Calculated properties

With r²SCAN, we obtain for a (001)-oriented surface of tetragonal Sr2LaV2O7 (No. 100) an Ead of H using r²SCAN of 0.26 eV.